Computed values

SrMgPdZn (space group R3m) | r²SCAN | electric field gradient Vzz at Zn 6.60 ×10²¹ V/m² | Zn quadrupolar asymmetry parameter ηQ 0.00 | unsigned quadrupole coupling constant (QCC) of Zn 19.5 MHz | highest Zn NQR frequency 5.84 MHz
SrAl12O19 (space group P63mc) | r²SCAN | electric field gradient Vzz at Sr -1.56 ×10²¹ V/m² | Sr quadrupolar asymmetry parameter ηQ 0.00 | unsigned quadrupole coupling constant (QCC) of Sr 11.5 MHz | highest Sr NQR frequency 1.92 MHz
BiCu2GaSe4 (space group I-42m) | r²SCAN+rVV10 | electric field gradient Vzz at Se -12.2 ×10²¹ V/m² | Se quadrupolar asymmetry parameter ηQ 0.98
SrMgCuSn2 (space group I-4m2, No. 119) | r²SCAN | electric field gradient Vzz at Sn -11.2 ×10²¹ V/m² | Sn quadrupolar asymmetry parameter ηQ 0.89
Ca4GaSn (space group C2/c) | r²SCAN | electric field gradient Vzz at Ga 8.79 ×10²¹ V/m² | Ga quadrupolar asymmetry parameter ηQ 0.53 | unsigned quadrupole coupling constant (QCC) of Ga 36.3 MHz | highest Ga NQR frequency 19.0 MHz | electric field gradient Vzz at Sn 13.6 ×10²¹ V/m² | Sn quadrupolar asymmetry parameter ηQ 0.33
ThTe2At2 (space group C2/m, No. 12) | r²SCAN+rVV10 | electric field gradient Vzz at Th -1.63 ×10²¹ V/m² | Th quadrupolar asymmetry parameter ηQ 0.47 | unsigned quadrupole coupling constant (QCC) of Th 123 MHz | highest Th NQR frequency 35.4 MHz | electric field gradient Vzz at At -36.3 ×10²¹ V/m² | At quadrupolar asymmetry parameter ηQ 0.68
Ce2Cr2Si2C (space group C2/m, No. 12) | r²SCAN | electric field gradient Vzz at C -3.08 ×10²¹ V/m² | C quadrupolar asymmetry parameter ηQ 0.38
KOsF8 (space group P4/nmm) | r²SCAN | electric field gradient Vzz at K 1.21 ×10²¹ V/m² | K quadrupolar asymmetry parameter ηQ 0.00 | unsigned quadrupole coupling constant (QCC) of K 1.76 MHz | highest K NQR frequency 0.879 MHz